DFT results

tetragonal GaCsTe2 in I4/mcm, No. 140 was studied in r²SCAN+rVV10, where its conventional cell volume (16 atoms) equals 583.2 Å³. Within r²SCAN, rhombohedral Ni9Sc2Ba in R-3m, No. 166 is found to have a unit cell volume (hexagonal axes) of 501.1 Å³, a number of atoms in the cell of 36 and a volume per atom of 13.92 Å³.